Simulation summary

When the neutral copper interstitial (Cu(i)) in K2TiWN4 (I-4, no. 82) (40-atom simulation cell, with respect to the elemental phases) is calculated with vdW-DF2 (remark: doubtful: it includes the strain energy of another functional's geometry), the formation enthalpy is 3.1 eV. We ran r²SCAN+SOC on a neutral zinc-on-ruthenium antisite defect (Zn(Ru)) in RuPtZnAl (F-43m, no. 216) (32-atom simulation cell, with respect to the elemental phases) (remark: doubtful) and found that its formation enthalpy is 0.4 eV. When a neutral arsenic-site vacancy (V(As)) in chalcopyrite CdGeAs2 (arsenic-rich environment) is calculated with r²SCAN+rVV10, the formation enthalpy is 2.1 eV. We ran r²SCAN on a neutral hafnium-site vacancy (V(Hf)) in Ba2HfO4 (I4/mmm, no. 139) (hafnium-rich environment) and found that its formation enthalpy is 15.9 eV. When a neutral gallium-site vacancy (V(Ga)) in Ba2GaSnP (P-1, no. 2) (30-atom simulation cell, with respect to the elemental phases) is calculated with PET-OMat-S (machine-learned potential), the formation enthalpy is 1.1 eV. When a neutral zinc-on-niobium antisite defect (Zn(Nb)) in Nb2Pd9Zn (P4/mmm, no. 123) (24-atom simulation cell, with respect to the elemental phases) is calculated with MACE-MPA-0 (machine-learned potential), the formation enthalpy is -0.2 eV. When a neutral O vacancy (4-fold site) in Sr2ZrTiO6 (C2/m) (30-atom cell, from the pure elements) is calculated with r²SCAN, the formation enthalpy is 6.6 eV. When a neutral lanthanum-site vacancy (V(La)) in La6HfO12 (R-3, no. 148) (lanthanum-rich environment) is calculated with r²SCAN, the formation enthalpy is 10.6 eV.